Task: estimate the r2SCAN result for MoFeSi in Pnma.
Answer: volume of the conventional unit cell 156.6 Å³ and number of formula units Z 4

Q: What does LDA give for Al₂InPSb₂ in Cm, No. 8?
A: The volume of the conventional unit cell (Z = 2) is 325.3 Å³.

Q: What does r2SCAN give for Ni₃Pd₂CrP₃ in Amm2, No. 38?
A: The volume of the conventional unit cell (18 atoms) is 218.9 Å³.

Task: estimate the PBE result for BiInAg₆ in Pmm2, No. 25.
Answer: volume of the conventional unit cell (8 atoms) 160.4 Å³

Q: What does PBEsol give for AuAgNa₂Se₂ in P6̄m2, No. 187?
A: The volume of the conventional unit cell is 134.2 Å³ and the number of formula units Z is 1.

Q: What does r2SCAN give for Hf4PdPt3Ge4 in P-43m?
A: The volume of the conventional unit cell is 230.2 Å³, the number of formula units Z is 1 and the volume per atom is 19.18 Å³.

Q: What does PBEsol give for Ba3Al2Ge2 in Immm?
A: The volume of the conventional unit cell is 430.4 Å³, the number of atoms in the cell is 14 and the volume per atom is 30.75 Å³.

Task: estimate the PBEsol result for Rh4Ti3Al in Im-3m.
Answer: volume of the conventional unit cell 227.9 Å³ and number of atoms in the cell 16